DFT results

## Gd3CuO6 in No. 2, element: Cu
PBEsol+U+V (U and V by linear response) results
largest moment of an atom by PBEsol+U+V: 6.78 μB

## VTcOF5·4H2O in No. 4, element: V
PBEsol+U+V (U and V by linear response) results
largest moment of an atom by PBEsol+U+V: 1.45 μB

## 3R-copper scandium oxide, element: Cu
PBEsol+U+V (U and V by linear response) results
largest moment of an atom by PBEsol+U+V: 0.00 μB